{"compound": "tetragonal lead tetrafluoride (001)/cubic cesium lead bromide (100) junction", "method": "r2SCAN+rVV10", "W_sep [J/m^2]": 0.576, "shortest film–substrate distance [Å]": 3.13}
{"compound": "Zn2YbP2", "space_group": "No. 164", "method": "r2SCAN", "bulk modulus B [GPa]": 78}